Simulation summary

With r²SCAN+rVV10 and r²SCAN, we obtain for PbRb3Cl5 (Pnma) a position of the strongest infrared absorption band of 116 cm-1, an integrated IR intensity (strongest peak) of 113 km/mol, a total infrared intensity of 1085 km/mol and a largest ωLO among the polar modes of 225 cm-1. Calculations on vimsite (calcium metaborate dihydrate) with r²SCAN yield a position of the strongest infrared absorption band of 965 cm-1, an integrated IR intensity (strongest peak) of 1612 km/mol, a total infrared intensity of 9822 km/mol and a largest ωLO among the polar modes of 3708 cm-1. With r²SCAN+rVV10 and r²SCAN, we obtain for Cd4Te3Se (R3m) a position of the strongest infrared absorption band of 145 cm-1, an integrated IR intensity (strongest peak) of 681 km/mol, a total infrared intensity of 1060 km/mol and a largest ωLO among the polar modes of 192 cm-1. Calculations on HgCu2SiSe2S2 (C2) with r²SCAN yield a position of the strongest infrared absorption band of 435 cm-1, an integrated IR intensity (strongest peak) of 607 km/mol, a total infrared intensity of 2215 km/mol and a largest ωLO among the polar modes of 501 cm-1. With r²SCAN+U+rVV10 and HSE06, we obtain for manganese(II) bromide (MnBr2) (P-3m1) a position of the strongest infrared absorption band of 143 cm-1, an integrated IR intensity (strongest peak) of 325 km/mol, a total infrared intensity of 379 km/mol and a largest ωLO among the polar modes of 238 cm-1. With r²SCAN+U and HSE06, we obtain for triple perovskite barium nickel niobate a position of the strongest infrared absorption band of 214 cm-1, an integrated IR intensity (strongest peak) of 5995 km/mol, a total infrared intensity of 19052 km/mol and a largest ωLO among the polar modes of 787 cm-1. With r²SCAN, we obtain for Tl3BS3 (P21/m) a position of the strongest infrared absorption band of 812 cm-1, an integrated IR intensity (strongest peak) of 937 km/mol, a total infrared intensity of 3083 km/mol and a largest ωLO among the polar modes of 837 cm-1. Calculations on uranyl metaborate (UB2O6) (C2/c) with r²SCAN+rVV10 and r²SCAN yield a position of the strongest infrared absorption band of 1399 cm-1, an integrated IR intensity (strongest peak) of 3688 km/mol, a total infrared intensity of 8474 km/mol and a largest ωLO among the polar modes of 1574 cm-1. Calculations on V2MgO4 (Cm) with r²SCAN+U and HSE06 yield a position of the strongest infrared absorption band of 435 cm-1, an integrated IR intensity (strongest peak) of 773 km/mol, a total infrared intensity of 5807 km/mol and a largest ωLO among the polar modes of 760 cm-1. With r²SCAN, we obtain for ilmenite NaSbO3 (R-3) a position of the strongest infrared absorption band of 509 cm-1, an integrated IR intensity (strongest peak) of 860 km/mol, a total infrared intensity of 2493 km/mol and a largest ωLO among the polar modes of 693 cm-1. With r²SCAN+rVV10 and r²SCAN, we obtain for Ca3Ba2Sb4 (P2_1/c) a position of the strongest infrared absorption band of 174 cm-1, an integrated IR intensity (strongest peak) of 352 km/mol, a total infrared intensity of 2094 km/mol and a largest ωLO among the polar modes of 223 cm-1. With r²SCAN+U, we obtain for Mg2Ni3O8 (C2/m) a position of the strongest infrared absorption band of 590 cm-1, an integrated IR intensity (strongest peak) of 1405 km/mol, a total infrared intensity of 7074 km/mol and a largest ωLO among the polar modes of 727 cm-1.